Calculated properties

According to r2SCAN+rVV10, orthorhombic indium gallium tin sulfide (InGaSn2S5) [Cmc2_1] has an exfoliation energy of 43.2 meV/Å², an exfoliation energy of 114 meV/atom and an exfoliation energy without relaxing the layer of 56.9 meV/Å². According to r2SCAN+rVV10, monoclinic rhodium vanadium sulfide (RhV2S6) [C2/m] has an exfoliation energy of 26.0 meV/Å², an exfoliation energy of 77 meV/atom, a layer states at Fermi level of 0.34 per eV per atom, a layer work function of 6.00 eV and a layer thickness between outermost nuclei of 3.51 Å. At the r2SCAN+rVV10 level, monoclinic yttrium bismuth bromide (YBiBr6) [C2] shows an exfoliation energy of 10.4 meV/Å², an exfoliation energy of 57 meV/atom and a layer ionisation energy of 7.51 eV. At the r2SCAN+rVV10 level, trigonal Se1 Te1 Ti1 [P3m1] shows an exfoliation energy of 21.6 meV/Å², an exfoliation energy of 83 meV/atom, a layer states at Fermi level of 0.39 per eV per atom, a layer step in vacuum level of 0.17 eV and a layer thickness between outermost nuclei of 3.22 Å. According to r2SCAN+rVV10, monoclinic niobium vanadium selenide (NbVSe4) [P2/m] has an exfoliation energy of 21.5 meV/Å², an exfoliation energy of 74 meV/atom, an exfoliation energy from a better stacking of 23.4 meV/Å², a layer states at Fermi level of 0.25 per eV per atom and a layer band overlap of 0.21 eV. According to r2SCAN+rVV10, tetragonal cadmium indium fluoride (CdIn2F4) [I4/mmm] has an exfoliation energy of 32.5 meV/Å², an exfoliation energy of 68 meV/atom, a layer ionisation energy of 5.28 eV and a layer electron affinity of 3.24 eV. At the r2SCAN+rVV10 level, rhombohedral intermetallic BaCaNiZn [R3m] shows an exfoliation energy of 43.9 meV/Å², an exfoliation energy of 170 meV/atom, a layer states at Fermi level of 0.71 per eV per atom, a layer step in vacuum level of 0.02 eV and a layer thickness between outermost nuclei of 3.95 Å. According to r2SCAN+rVV10, trigonal O6 Sn1 Te1 Tl2 [P-31c] has an exfoliation energy of 17.4 meV/Å², an exfoliation energy of 43 meV/atom and a layer ionisation energy of 5.94 eV. According to r2SCAN+rVV10, monoclinic Ge1 Li1 S3 Sc1 [P2_1/m] has an exfoliation energy of 30.1 meV/Å², an exfoliation energy of 56 meV/atom, a layer ionisation energy of 5.40 eV and a layer electron affinity of 3.70 eV. According to r2SCAN+rVV10, monoclinic rhodium vanadium telluride (RhV3Te8) [C2/m] has an exfoliation energy of 21.7 meV/Å², an exfoliation energy of 83 meV/atom, a layer step in vacuum level of 0.01 eV, a layer thickness between outermost nuclei of 3.75 Å and a layer spacing in the crystal of 6.75 Å. At the r2SCAN+rVV10 level, trigonal palladium telluride (PdTe2) [P-3m1] shows an exfoliation energy of 39.0 meV/Å², an exfoliation energy of 185 meV/atom and a layer ionisation energy of 4.73 eV. According to r2SCAN+U+rVV10, HfVCl6 [P-31c] has an exfoliation energy of 12.3 meV/Å², an exfoliation energy of 51 meV/atom and a layer ionisation energy of 6.22 eV.